r²SCAN with HSE06 band edges gives a F_O center in rhombohedral Mg3O6W [R-3] (18f site, fractional coordinates 0.02, 0.2, 0.4) (remark: further charges may be stable) a transition level above valence band (+1/0) of 3.58 eV and a transition level below conduction band (+1/0) of 1.23 eV.

WC predicts that tetragonal BaLa2O2(101) [I4/mmm] (8.1 Å thick) has a work function of 0.8 eV.

r2SCAN meta-GGA predicts that tetragonal KMnTe2(110) [I-4m2] has a work function of 4.5 eV.

r²SCAN+SOC gives orthorhombic AsCdPSn [I2_12_12_1] (remark: The undoped crystal's own electrons and holes change the coefficient by 10 μV/K or more up to 10¹⁸ per cm³ at 600 K and up to 10¹⁹ at 900 K, and the second set's often at heavier doping and lower temperature too. Those values, of which some even have their sign reversed, hang on the gap, and on giving electrons and holes the same relaxation time. r2SCAN usually makes a gap too narrow. HSE06 gives these bands a gap of 0.75 eV) a undoped Seebeck coefficient (300 K) of -508 μV/K, a undoped Seebeck coefficient (600 K) of -248 μV/K and a undoped Seebeck coefficient (900 K) of -156 μV/K.

r²SCAN+rVV10 gives PdO2 [P63mc] (at 600 K) a median free path (heat carriers) of 93 nm, a median speed (heat carriers) of 4.5 km/s and a median lifetime (heat carriers) of 14 ps.

mTASK gives HfMgTi2P2 [I4mm] (remark: doubtful: the average over energy may be far from the value at the Fermi level itself, and can even change the other way) a density of states within about 0.2 eV of the Fermi level of 0.739 states/eV per atom.

DFT-LDA predicts that hexagonal Al3CuMg3Si2 [P-62m] has a density of states within about 0.2 eV of the Fermi level of 0.304 states/eV per atom.

r2SCAN meta-GGA predicts that monoclinic HfPa5 [C2/m] has an energy of formation of 0.0 eV/atom.

r2SCAN meta-GGA gives BaCu2Se2 [Pnma] an elastic constant (C44) of 30.5 GPa, an elastic constant (C55) of 29.3 GPa and an elastic constant (C66) of 36.9 GPa.

r2SCAN meta-GGA gives rhombohedral MnS6Sc2Zr [R3] a mean Bader basin volume (Mn) of 11.8 Å³, a mean Bader basin volume (Sc) of 10.2 Å³, a mean Bader basin volume (Zr) of 12.6 Å³ and a mean Bader basin volume (S) of 27.6 Å³.

DFT (PBEsol) gives orthorhombic CoLaY [Immm] (under uniaxial strain of -0.8% in the [100] direction) a lowest optical phonon at the zone centre (negative if imaginary) of 56.84 cm⁻¹.

r²SCAN+rVV10 with HSE06 band edges gives Se vacancy in PbSe [Cmcm] (remark: further charges may be stable) an emission width at 300 K (hole capture at charge 0) of 0.29 eV.

r²SCAN+rVV10 with HSE06 band edges gives a Ba_Cs center in monoclinic Ac2Cs2Se6Zr [C2/m] (remark: further charges may be stable) a zero phonon line (hole capture at charge 0) of 2.34 eV, a relaxation energy (hole capture at charge 0) of 0.39 eV, a mean phonon energy (hole capture at charge 0) of 19 meV, a lower bound on the Huang Rhys factor (hole capture at charge 0) of 20.4, a classical barrier to nonradiative capture (hole capture at charge 0) of 2.45 eV and an emission peak if radiative (hole capture at charge 0) of 1.95 eV.

r²SCAN+U+rVV10 and HSE06 gives FeC6O4Cl2·3H2O [C2/c] a static permittivity of 7.

r2SCAN meta-GGA gives Tl3SrZn2F9 [P-3m1] an electrons per atom (filled shells, Tl 6s) of 1.9, a band centre from the valence band top (filled shells, Tl 6s) of -2.06 eV, an electrons per atom (filled shells, Tl 6p) of 0.5, a band centre from the valence band top (filled shells, Tl 6p) of -2.86 eV, an electrons per atom (filled shells, Zn 3d) of 10 and a band centre from the valence band top (filled shells, Zn 3d) of -3.31 eV.

r2SCAN meta-GGA gives monoclinic Al3CaNi [P2_1/m] a mean Bader charge (Ca) of 1.29 e, a mean Bader charge (Ni) of -3.35 e and a mean Bader charge (Al) of 0.69 e.

HISS+SOC predicts that tetragonal Ba2Lu2O5 [P4/mmm] has a calculated band gap of 4.1 eV.

r²SCAN+U predicts that NaFe(SO4)2 [C2/m] has a largest spin moment within a sphere of 4.03 μB.

When Bi2O3 (β, tetragonal, P-421c) is measured, the band gap is 2.58 eV. HSE06 hybrid DFT predicts that orthorhombic Bi2O3 [Pnma] has a calculated least direct gap of 2.94 eV.

In experiments on unstrained FePt3 (disordered, Fm-3m), the saturation moment per atom is 1 μB (disordered by plastic deformation, 24.9 at.% Fe). DFT (PBEsol) gives L12 FePt3 (under biaxial strain of +1.6% in the (001) plane) (remark: not the ground state) a net moment of 1.1 μB/atom.

r2SCAN meta-GGA gives trigonal Li8Sb(0001) [P-3m1] a surface energy of 0.5 J/m2.

HSE06 hybrid DFT gives tetragonal FrP3Zn4 [P4/mmm] a calculated band gap of 0.8 eV.

r2SCAN meta-GGA gives tetragonal O2PbPr2 [I4/mmm] a bulk modulus of 57 GPa.

r²SCAN+rVV10 predicts that 1T-S2Ti [P-3m1] has a compliances at 0 K (S11 + S12) of 5.69 1/TPa, a compliances at 0 K (S13) of -1.53 1/TPa and a compliances at 0 K (S33) of 27.3 1/TPa.